Simulation summary

crystal, system, functional, work function [eV]
YbZnPb, "(10-10) film, about 8 Å thick, with Hg for the outermost Zn", GGA-PBEsol, 4.44